{"formula": "RhGe3BP4", "sg": "P1", "xc": "DFT-r2SCAN", "enthalpy of formation [eV atom⁻¹]": -0.35}
{"formula": "rhombohedral NaBiTi2O6", "sg": "R3", "xc": "DFT-HSE06", "computed min. direct gap [eV]": 4.08, "measured": "Na0.5Bi0.5TiO3 (alloy, R3c): optical gap 3.03 eV (ceramic, direct-gap Tauc extrapolation, UV-visible Tauc plot)"}
{"formula": "rhombohedral KC2N3", "sg": "R3", "xc": "DFT-r2SCAN", "crystal density [g/cm^3]": 2.22, "decomposition energy (negative if stable) [meV/atom]": 49, "cohesive energy per atom [eV atom⁻¹]": 5.28}
{"formula": "rock-salt HfC", "sg": "Fm-3m", "xc": "DFT-PBE", "average volume per atom [A^3/atom]": 12.6}
{"formula": "orthorhombic Cs3CuO3", "sg": "Cmcm", "xc": "r2SCAN+rVV10", "enthalpy of formation [eV atom⁻¹]": -1.19}
{"formula": "Al3P2N", "sg": "Imm2", "xc": "DFT-PBEsol", "crystal density [g/cm^3]": 2.639, "avg. NN distance r_NN [Å]": 2.066, "unit-cell parameter a [Å]": 3.593, "lattice constant b [Å]": 10.93, "unit-cell parameter c [Å]": 5.029, "mean distance between the nitrogen site and the 4 closest atoms [Å]": 1.969}
{"formula": "Sr2LuBiO6", "sg": "P21/c", "xc": "DFT-r2SCAN", "Wigner coherence term as a fraction of the total lattice thermal conductivity at 300 K (r2SCAN, Boltzmann transport) [%]": 11, "four-phonon (4ph) share of scattering among the phonons responsible for heat transport at 300 K from the Peierls–Boltzmann equation in r2SCAN [%]": 10}
{"formula": "B2 NiAl", "case": "-0.8% axial strain in the [001] direction", "xc": "PET-OMat-S (machine-learned potential)", "lowest Γ-point phonon frequency excluding acoustic modes (imaginary reported as negative) [cm⁻¹]": 293.6}
{"formula": "tetragonal PtHg2", "sg": "P4/mmm", "xc": "DFT (LDA)", "enthalpy of formation [eV atom⁻¹]": -0.14, "measured": "formation enthalpy -5.5 kcal/mol"}
{"formula": "Y2CI", "sg": "P63/mmc", "xc": "DFT-r2SCAN", "crystal density [g/cm^3]": 5.79, "decomposition energy (negative if stable) [meV/atom]": -35, "cohesive energy per atom [eV atom⁻¹]": 5.21, "density of states at the Fermi level [per eV per atom]": 0.57}
{"formula": "tetragonal Fe2MnGa", "sg": "P4/mmm", "xc": "r2SCAN, by a search for non-collinear orders", "M_tot (noncollinear) [μB per formula unit]": 6.10}
{"formula": "alpha-AlH3", "case": "at p = 5 GPa", "xc": "revPBE+D3(BJ)", "hole effective mass m_h* harmonically averaged over directions [m₀]": 0.882}